mercury zinc telluride HgZn6Te7 (space group No. 160) / PET-MAD-S 1.6 (machine-learned potential) / volume of the conventional unit cell (hexagonal axes) 1237 Å³ / number of atoms in the cell 42
TiCo intermetallic (space group No. 123) / DFT (PBEsol) / cell volume V (2 atoms) 25.28 Å³
lead hafnium sulfide PbHfS3 (space group No. 221) / DFT (PBE) / conventional cell volume 121.7 Å³ / number of atoms in the cell 5
tantalum indium sulfide TaInS2 (space group No. 194) / PET-MAD-S 1.6 (machine-learned potential) / unit cell volume 167.2 Å³ / number of atoms in the cell 8 / volume per atom 20.90 Å³
NiCoPt2Fe6Mn6 (space group No. 107) / SevenNet-l3i5 (machine-learned potential) / unit cell volume 383.0 Å³ / number of formula units Z 2
zirconium molybdenum germanide Zr4MoGe3 (space group No. 140) / DFT (PBEsol) / conventional cell volume (Z = 4) 575.9 Å³
copper technetium iodide Cu2TcI6 (space group No. 14) / r2SCAN meta-GGA / volume of the unit cell (18 atoms) 646.2 Å³
LiVO3 (space group R3) / r2SCAN+rVV10 / unit cell volume (hexagonal axes) 631.2 Å³ / number of atoms in the cell 60